When Hf5Zr3C2N6 (space group Pm) is calculated with r2SCAN, the mean interatomic distance between hafnium and its 6 nearest neighbouring atoms is 2.277 Å and the mean interatomic distance between zirconium and its 6 nearest neighbouring atoms is 2.304 Å.